First-principles data

TiTa3(PO4)6 (space group P1)
functional: r²SCAN+U
other spins edge below the valence band top: 3.09 eV
other spins edge above the conduction band bottom: 0.01 eV